Within r2SCAN meta-GGA, Ta2Pd6Pt (space group C2/m) is found to have an energy above hull of 64 meV/atom, a cohesive energy of 5.58 eV/atom, a states at Fermi level of 0.48 per eV per atom, an unenhanced Sommerfeld coefficient of 10.26 mJ/(mol K²), a density of 14.36 g/cm³ and a formation energy with spin-orbit coupling of -0.446 eV/atom.
Within r2SCAN meta-GGA, Y$_2$NiSi$_3$ (space group P6/mmm) is found to have an energy above hull of 0.0 meV/atom, a cohesive energy of 5.38 eV/atom, a states at Fermi level of 0.37 per eV per atom, an unenhanced Sommerfeld coefficient of 5.28 mJ/(mol K²) and a density of 4.81 g/cm³.
Within r2SCAN meta-GGA, NiCu4Zn15 (space group P4/mmm) is found to have an energy above hull of 49 meV/atom, a cohesive energy of 2.19 eV/atom, a states at Fermi level of 0.21 per eV per atom, an unenhanced Sommerfeld coefficient of 9.8 mJ/(mol K²) and a density of 8.27 g/cm³.
Hf2TaZn (space group P4/mmm) was studied in r2SCAN meta-GGA, where its energy above hull equals 96 meV/atom, its cohesive energy equals 5.60 eV/atom, its states at Fermi level equals 0.94 per eV per atom, its unenhanced Sommerfeld coefficient equals 8.84 mJ/(mol K²), its density equals 13.06 g/cm³ and its formation energy with spin-orbit coupling equals -0.062 eV/atom.
Within harmonic phonons (r²SCAN+U, with PBEsol+U's Born charges), Mg$_3$MnO$_4$ (space group I4/mmm) is found to have a vibrational entropy at 298 K by r2SCAN+U of 128.0 J/(mol K), a harmonic heat capacity at 298 K by r2SCAN+U of 154.4 J/(mol K), a lowest phonon among the waves that double the cell (negative if imaginary) by r2SCAN+U of 156 cm⁻¹, a ratio of the lowest phonon gap's upper edge to its lower (1 if there is no gap) by r2SCAN+U of 1.07, a highest phonon at Γ without the LO shift by r2SCAN+U of 520 cm⁻¹ and a most imaginary phonon (negative, or 0 if there is none) by r2SCAN+U of 0 cm⁻¹.
Within r2SCAN meta-GGA, TaNb$_2$Mn$_9$ (space group R-3m) is found to have an energy above hull of 128 meV/atom, a cohesive energy of 4.07 eV/atom, a states at Fermi level of 0.75 per eV per atom, an unenhanced Sommerfeld coefficient of 21.1 mJ/(mol K²), a density of 8.35 g/cm³ and a formation energy with spin-orbit coupling of 0.086 eV/atom.
NiB (space group Pnma) was studied in PET-OMAD-S (machine-learned potential), where its lowest optical phonon at the zone centre (negative if imaginary) equals 177.6 cm⁻¹, its mean linear thermal expansion coefficient at 300 K equals 8.890 10⁻⁶/K, its mean Grüneisen parameter at 300 K equals 1.835, its heat capacity at constant pressure at 300 K equals 37.64 J/(mol K) and its entropy at 298.15 K equals 34.52 J/(mol K). Experimentally, NiB (Cmcm) has a heat capacity of 34.63 J/(mol K) (298.15 K) and a standard entropy of 30.1 J/(mol K) (298 K).
MgCu$_2$Zn$_9$ (space group P6/mmm) was studied in r2SCAN meta-GGA, where its energy above hull equals 55 meV/atom, its cohesive energy equals 1.94 eV/atom, its states at Fermi level equals 0.23 per eV per atom, its unenhanced Sommerfeld coefficient equals 6.5 mJ/(mol K²) and its density equals 7.16 g/cm³.
HfZrMn$_4$ (space group F-43m) was studied in PBEsol+DMFT, where its electronic heat capacity coefficient γ equals 52.842 mJ/(mol K²).
Within r²SCAN+U, MgV$_2$O$_2$F$_6$ (space group P1) is found to have an isochoric heat capacity (50 K) of 34 J/(mol K), an isochoric heat capacity (100 K) of 91 J/(mol K), an isochoric heat capacity (200 K) of 173 J/(mol K), an isochoric heat capacity (298 K) of 214 J/(mol K), an isochoric heat capacity (600 K) of 255 J/(mol K) and an isochoric heat capacity (1000 K) of 267 J/(mol K).
Ac$_5$NpN$_6$ (space group C2/m) was studied in r2SCAN meta-GGA, where its energy above hull equals 14 meV/atom, its cohesive energy equals 5.55 eV/atom, its states at Fermi level equals 0.27 per eV per atom, its unenhanced Sommerfeld coefficient equals 7.6 mJ/(mol K²), its density equals 10.25 g/cm³ and its formation energy with spin-orbit coupling equals -1.330 eV/atom.
Within r²SCAN+U, quasi-harmonic to first order, at constant pressure, with the electrons' part, if any, orthorhombic CaMoO$_3$ is found to have a heat capacity at constant pressure at 300 K by r2SCAN+U of 99.5 J/(mol K).
Within r2SCAN meta-GGA, TiRuPtAl (space group P4mm) is found to have a lowest optical phonon at the zone centre (negative if imaginary) of 126.0 cm⁻¹, a mean linear thermal expansion coefficient at 300 K of 8.426 10⁻⁶/K, a thermal expansion coefficient across the c axis at 300 K of 7.319 10⁻⁶/K, a thermal expansion coefficient along the c axis at 300 K of 10.64 10⁻⁶/K, a mean Grüneisen parameter at 300 K of 2.067 and a heat capacity at constant pressure at 300 K of 94.12 J/(mol K).
Within r2SCAN meta-GGA, AuZnGa$_4$ (space group P222) is found to have an energy above hull of 133 meV/atom, a cohesive energy of 2.69 eV/atom, a states at Fermi level of 0.31 per eV per atom, an unenhanced Sommerfeld coefficient of 4.38 mJ/(mol K²), a density of 8.58 g/cm³ and a formation energy with spin-orbit coupling of 0.011 eV/atom.
Within r2SCAN meta-GGA, Y$_2$MgZn (space group P4/mmm) is found to have an energy above hull of 5 meV/atom, a cohesive energy of 3.10 eV/atom, a states at Fermi level of 1.00 per eV per atom, an unenhanced Sommerfeld coefficient of 9.48 mJ/(mol K²) and a density of 4.41 g/cm³.
Within r²SCAN, harmonic, MgAl$_{28}$O$_{42}$ (space group P3) is found to have a ratio of the lowest phonon gap's upper edge to its lower (1 if there is no gap) by r2SCAN of 1, a zero-point energy by r2SCAN of 91.4 meV per atom and a vibrational entropy at 298 K by r2SCAN of 767 J/(mol K).